Simulation summary

FeNi₃(001) [C2/m], Ni termination above Ni and Fe | r²SCAN | work function 4.55 eV
Tb4FeGa12 [Im-3m], (111) surface, ending in Fe over 3 Ga | r²SCAN | work function 4.09 eV
La₂InGa(110) [Fm3̄m], film 10.8 angstroms in thickness | HSE06 | work function 2.85 eV
Ca3Zn4In2 [C2/m], (010) surface, ending in Ca3Zn4In2 over Ca3Zn4In2 | r²SCAN | work function 3.69 eV
HfCoSi [Pnma], (100) surface, ending in half a plane of Hf over Co | r²SCAN | work function 3.75 eV
Sc₂AsS(101̄1) [R3̄m], half a plane of S termination above Sc | r²SCAN | work function 3.79 eV
Sr2Pt2Ge [Fdd2], (010) surface, ending in half a plane of Ge over Sr | r²SCAN | work function 2.61 eV
Au₄Ag₃Sn₂(100) [C2/m], film 8.7 angstroms in thickness | MS1 (remark: doubtful) | work function 4.35 eV